Calculations on Pu2Br4F [R-3m, No. 166] with r2SCAN+U yield a unit cell volume (hexagonal axes, 21 atoms) of 610.9 Å³.
Calculations on SnSi2O6 [C2, No. 5] with rigid-ion Morse (force field) yield a unit cell volume (18 atoms) of 266.8 Å³ and a volume per atom of 14.82 Å³.
With DFT-r2SCAN, we obtain for β-potassium bismuth disulfide a unit cell volume (hexagonal axes, Z = 3) of 327.4 Å³.
Calculations on W2IrAg [Pmm2, No. 25] with MACE-MPA-0 (machine-learned potential) yield a unit cell volume of 62.37 Å³, a number of formula units Z of 1 and a volume per atom of 15.59 Å³.
Calculations on Ni2Ir3Cu5 [P-4, No. 81] with DFT-PBE yield a unit cell volume of 252.6 Å³ and a number of formula units Z of 2.
With r2SCAN+rVV10, we obtain for Li2Sr3Ge3 [Cmcm, No. 63] a unit cell volume of 801.3 Å³, a number of formula units Z of 4 and a volume per atom of 25.04 Å³.
Calculations on Pt4SSe3Te4 [P3m1] with PBE+D3(BJ) yield a unit cell volume of 256.3 Å³, a number of atoms in the cell of 12 and a volume per atom of 21.36 Å³.
With SOGGA, we obtain for Ti2Fe3S4 [Cm] a unit cell volume (18 atoms) of 247.7 Å³.
Calculations on Bi2Te3-type In2Te3 [R-3m] with rVV10 yield a unit cell volume (hexagonal axes) of 483.2 Å³ and a number of formula units Z of 3.
With DFT-PBEsol, we obtain for HgZnS2 [P3m1] a unit cell volume of 88.82 Å³ and a number of formula units Z of 1.
Calculations on ordered CdS0.2Se0.8 [R3m, No. 160] with DFT-PBEsol yield a unit cell volume (hexagonal axes) of 825.9 Å³, a number of atoms in the cell of 30 and a volume per atom of 27.53 Å³.
Calculations on BaBr2 (barium dibromide) [Pbca, No. 61] with r2SCAN+rVV10 yield a unit cell volume (Z = 8) of 892.1 Å³.